Calculated properties

RuP in Cmcm / mBEEF / volume of the conventional unit cell: 118.8 Å³ / number of formula units Z: 4
AlHf in P$\bar{6}$m2 / DFT (PBEsol) / volume of the conventional unit cell (2 atoms): 38.19 Å³
wurtzite CdTe in P63mc / PET-OMat-S (machine-learned potential) / volume of the conventional unit cell (Z = 2): 145.5 Å³ / volume per atom: 36.37 Å³
K3Pd4Au11 in P6/mmm / r2SCAN meta-GGA / volume of the conventional unit cell (Z = 1): 371.0 Å³ / volume per atom: 20.61 Å³
La3Fe2O10 in C2/m / r2SCAN+U / volume of the conventional unit cell: 385.2 Å³ / number of atoms in the cell: 30
AlZn$_{2}$Pt in P6$_{3}$/mmc / r2SCAN meta-GGA / volume of the conventional unit cell (8 atoms): 123.6 Å³
MgPb$_{4}$S$_{3}$Se$_{2}$ in I4mm / HSE06 hybrid DFT / volume of the conventional unit cell: 527.2 Å³ / number of formula units Z: 2 / volume per atom: 26.36 Å³
WSrMg$_{2}$O$_{6}$ in C2/m / DFT (PBEsol) / volume of the conventional unit cell: 265.1 Å³ / number of formula units Z: 2 / volume per atom: 13.25 Å³
PtTe2 in P-3m1 / DFT (PBEsol) / volume of the conventional unit cell: 72.83 Å³ / number of atoms in the cell: 3
NaCl-type TbN / HSE06+D3 / volume of the conventional unit cell (8 atoms): 115.5 Å³ / volume per atom: 14.44 Å³
Fe$_{3}$Na$_{2}$O$_{4}$N in P2$_{1}$ / r2SCAN meta-GGA / volume of the conventional unit cell: 258.6 Å³ / number of atoms in the cell: 20
Ag$_{5}$Sr in F$\bar{4}$3m / DFT (PBEsol) / volume of the conventional unit cell: 481.3 Å³ / number of formula units Z: 4 / volume per atom: 20.05 Å³